First-principles data

compound  system  functional  core-level binding energy referenced to the VBM [eV]
NASICON-type BaZr4(PO4)6  Zr 3d5/2 core level  HSE  178.54